At the r2SCAN level, AgRhSnS4 [Imma] (at 300 K) shows a lattice thermal conductivity κL of an individual 100 nm crystallite along the a axis of 2.8 W/(m K), a κL ∥ b (within one 100 nm grain) of 2.7 W/(m K) and a lattice thermal conductivity κL of an individual 100 nm crystallite along the c axis of 2.2 W/(m K).
According to r²SCAN+rVV10, the Mössbauer hyperfine parameters of 119Sn in C10H40Mn2N10S6Sn2 [P-1] has an isomer shift (IS) at the Sn site relative to CaSnO3 or SnO2 of 1.31 mm/s, a Sn quadrupole splitting of -1.10 mm/s, a principal EFG component Vzz at the Sn site of 12.1 ×10²¹ V/m² and an EFG asymmetry (Sn) of 0.79.
At the revTPSS level, PbBi2Te2Se2 [P2/m] ([100] axis strained uniaxially by +3%) shows a harmonic average of the effective mass of holes over crystal directions of 0.238 m₀.
According to r²SCAN+rVV10, Zn4In3GaAs4Te4 [P1] has a modulus of rigidity of 27 GPa and an E-modulus of 71 GPa.
At the r2SCAN level, BaZn2(PO4)2 [P21/c] shows a second-order elastic constant C11 of 97.4 GPa, a second-order elastic constant C12 of 48.1 GPa, a second-order elastic constant C13 of 52.4 GPa, a second-order elastic constant C22 of 115 GPa, a second-order elastic constant C23 of 42.4 GPa and a second-order elastic constant C33 of 71.8 GPa.
At the r2SCAN level, Sc6ZrIn5 [Immm] shows a theoretical band gap of 0.0 eV.
At the r²SCAN with HSE06 band edges level, Li_i in LiMg4Os2H13 [P63/mmc] (remark: further charges may be stable) shows a no-phonon line energy for hole trapping by the defect in charge state 0 of 4.11 eV, a relaxation energy for hole capture in charge state 0 of 0.50 eV, a mean energy of the phonons coupled to hole capture by a centre of charge 0 of 68 meV, a classical hole capture barrier (q = 0) of 6.44 eV, a luminescence peak if a centre of charge 0 captures a hole radiatively of 3.60 eV and a luminescence band width at 300 K for capture of a hole by the defect with charge 0 of 0.47 eV.
According to r²SCAN+SOC, holes in Lu2TiO5 [C2/c] has a Seebeck coefficient at 900 K and a carrier concentration of 1e+18 cm⁻³ of 855 μV/K, a Seebeck coefficient at 900 K and a carrier concentration of 1e+19 cm⁻³ of 657 μV/K, a Seebeck coefficient at 900 K and a carrier concentration of 1e+20 cm⁻³ of 459 μV/K and a Seebeck coefficient at 900 K and a carrier concentration of 1e+21 cm⁻³ of 262 μV/K.
According to r²SCAN+rVV10 with HSE06 band edges, W(110) on Ta2O5(111) (B-type pentoxide structure) has an n-type SBH of 1.09 eV. As measured, W on Ta2O5 (amorphous) has a Schottky barrier for electrons of 0.67 eV (film, effective barrier, bottom interface, CVD Ta2O5 on W, I-V temperature dependence).
According to optB88-vdW, the SrMg2Zn2(1 0 0) surface [I4/mmm] (13.3 Å slab) has a D(E) averaged from about 0.2 eV below to about 0.2 eV above EF of 0.618 states/eV per atom.
According to r2SCAN, AcIr3Ge2 [P6/mmm] has a ħω_p (intraband, unscreened) of 4.84 eV, a lowest principal unscreened plasma frequency of 2.94 eV, a lowest volume plasmon energy Ep of 13.99 eV, a Q_LSP (−ε′/ε″) at 633 nm of 0.13, a total solar absorptance of an opaque surface of 40 % and a daylight transmission at 10 nm thickness of 29 %.
At the MS-PBEl level, a (11-20) film of SrPdSb (about 9 Å thick (on the ordered crystal's own axes), with Bi for the outermost Sb) (remark: doubtful) shows a D(E) averaged from about 0.2 eV below to about 0.2 eV above EF of 0.659 states/eV per atom.